- I4/mmm TaNi2(110) on P21/m ZrSe3(001): r²SCAN+rVV10 with HSE06 band edges (remark: this method failed a lab check: a barrier's change between two metals on one substrate) electron Schottky barrier 0.08 eV, hole Schottky barrier 0.87 eV
- Pm-3m SrHg(100) on I-42d CdSiAs2(101): r²SCAN+rVV10 with HSE06 band edges (remark: this method failed a lab check: a barrier's change between two metals on one substrate) electron Schottky barrier 0.447 eV, hole Schottky barrier 1.01 eV
- Mg(0001) deposited on CaAl₄O₇(11-1): r²SCAN+rVV10 with HSE06 band edges (remark: this method failed a lab check: a barrier's change between two metals on one substrate) electron Schottky barrier 1.26 eV, hole Schottky barrier 4.62 eV
- Fd-3m NdMg2(100) on P63cm GdInO3(10-10): r²SCAN+rVV10 with HSE06 band edges (remark: this method failed a lab check: a barrier's change between two metals on one substrate; 4f levels left out) electron Schottky barrier 0.0279 eV, hole Schottky barrier 3.51 eV
- Fm-3m Al(111) on P-1 In4Sn3O12(001): r²SCAN+rVV10 with HSE06 band edges (remark: this method failed a lab check: a barrier's change between two metals on one substrate) electron Schottky barrier -0.60 eV, hole Schottky barrier 3.38 eV
- TaNi₂Ga deposited on AlN(0001): r²SCAN with HSE06 band edges (remark: this method failed its lab check) electron Schottky barrier 2.17 eV, hole Schottky barrier 3.44 eV
- Ag₂F(01-11) deposited on La₂O₂Te(103): r²SCAN+rVV10 with HSE06 band edges (remark: this method failed a lab check: a barrier's change between two metals on one substrate) electron Schottky barrier 2.10 eV, hole Schottky barrier 0.520 eV
- ZrTe₂/1L-ZrS₂: r²SCAN+rVV10 with HSE06 band edges (remark: this method failed a lab check: a barrier's change between two contacts, against spectra) electron Schottky barrier 0.278 eV, hole Schottky barrier 1.71 eV
- TiSi deposited on Si(100), with segregated Bi: r²SCAN with HSE06 band edges (remark: this method failed its lab check) electron Schottky barrier 0.36 eV, hole Schottky barrier 0.76 eV
- RhSn deposited on O-terminated diamond(100): r²SCAN with HSE06 band edges (remark: this method failed its lab check) electron Schottky barrier 3.33 eV, hole Schottky barrier 1.97 eV
- LaIr5 on BAs(001): r²SCAN with HSE06 band edges (remark: this method failed its lab check) electron Schottky barrier 1.15 eV, hole Schottky barrier 0.61 eV
- ScPt(110) deposited on InGaSb₂(100) [zincblende (110)]: r²SCAN+rVV10 with HSE06 band edges (remark: this method failed a lab check: a barrier's change between two metals on one substrate) electron Schottky barrier 0.17 eV, hole Schottky barrier -0.06 eV
- TiSb₂(110) deposited on InF₃(11-20): r²SCAN+rVV10 with HSE06 band edges (remark: this method failed a lab check: a barrier's change between two metals on one substrate) electron Schottky barrier 0.13 eV, hole Schottky barrier 6.31 eV
- ThN(100) deposited on SrAl₄O₇(001): r²SCAN+rVV10 with HSE06 band edges (remark: this method failed a lab check: a barrier's change between two metals on one substrate) electron Schottky barrier 0.62 eV, hole Schottky barrier 4.97 eV
- PdAs₂(110) deposited on In₂O₃(110): r²SCAN+rVV10 with HSE06 band edges (remark: this method failed a lab check: a barrier's change between two metals on one substrate) electron Schottky barrier -0.133 eV, hole Schottky barrier 2.74 eV
- TiH₂(112) deposited on YF₃(010): r²SCAN+rVV10 with HSE06 band edges (remark: this method failed a lab check: a barrier's change between two metals on one substrate) electron Schottky barrier 1.72 eV, hole Schottky barrier 8.59 eV
- I4/mcm Hf2Si(211) on P63/mmc CaIn2P2(0001): r²SCAN+rVV10 with HSE06 band edges (remark: this method failed a lab check: a barrier's change between two metals on one substrate) electron Schottky barrier 1.06 eV, hole Schottky barrier 0.08 eV
- ZrB₁₂(100) deposited on Ba₃GeO(010): r²SCAN+rVV10 with HSE06 band edges (remark: this method failed a lab check: a barrier's change between two metals on one substrate) electron Schottky barrier 0.658 eV, hole Schottky barrier -0.0773 eV
- LaPd₃(110) deposited on MnTiO₃(10-14): r²SCAN+rVV10 with HSE06 band edges (remark: this method failed a lab check: a barrier's change between two metals on one substrate) electron Schottky barrier 0.88 eV, hole Schottky barrier 2.48 eV
- Hf(0001) deposited on tetragonal BaTiO₃(100): r²SCAN+rVV10 with HSE06 band edges (remark: this method failed a lab check: a barrier's change between two metals on one substrate) electron Schottky barrier 0.0815 eV, hole Schottky barrier 3.20 eV
- YCu₂ deposited on AlGaSb₂(110): r²SCAN with HSE06 band edges (remark: this method failed its lab check) electron Schottky barrier 0.33 eV, hole Schottky barrier 0.52 eV
- VZn3 on AlGaN2(000-1): r²SCAN with HSE06 band edges (remark: this method failed its lab check) electron Schottky barrier 2.59 eV
- V₃B₄(001) deposited on AgIn₅Se₈(001): r²SCAN+rVV10 with HSE06 band edges (remark: this method failed a lab check: a barrier's change between two metals on one substrate) electron Schottky barrier 0.57 eV, hole Schottky barrier 0.61 eV
- RuO₂(110)/1L-phosphorene: r²SCAN+rVV10 with HSE06 band edges (remark: the sheet didn't stay whole; this method failed a lab check: a barrier's change between two contacts, against spectra) electron Schottky barrier 0.341 eV, hole Schottky barrier 1.18 eV